Calculations on HgInSbTe (#160) with HSE06 yield a band gap by HSE06 of 0.19 eV.
With HSE06, we obtain for CCaSnY2 (#123) a band gap by HSE06 of 0.00 eV.